First-principles data

HfFe6Ge6 in #191 / PBEsol / unit cell volume (13 atoms) 169.8 Å³
InNbS2 in #187 / r2SCAN / unit-cell volume (4 atoms) 80.64 Å³
Mg2ZnC3N6 in C2/m / BEEF-vdW / unit cell volume (24 atoms) 269.2 Å³
MgNi2Cl6 in #12 / r²SCAN+U / unit cell volume (18 atoms) 393.5 Å³
Zr7Rh3 in P63mc / r2SCAN / volume of the unit cell 417.2 Å³ / number of atoms in the cell 20
ZrTi3N4 in R-3m / PBE / conventional cell volume (hexagonal axes) 245.2 Å³ / number of formula units Z 3 / volume per atom 10.22 Å³
SrSi2-type BaSi2 / MACE-MPA-0 (machine-learned potential) / unit-cell volume (12 atoms) 304.1 Å³
VO2 in #62 / PBE / volume of the conventional unit cell 192.8 Å³ / number of formula units Z 4
Ca2Ga2GeO7 in P-421m / r2SCAN / unit cell volume 321.4 Å³ / number of formula units Z 2
CoNi5O8 in #216 / r2SCAN / conventional cell volume (56 atoms) 541.8 Å³ / volume per atom 9.675 Å³
TaNbTe8 in P422 / PET-OMat-S (machine-learned potential) / unit cell volume (10 atoms) 300.3 Å³
MoGeSi in #8 / PBE / cell volume (Z = 6) 262.5 Å³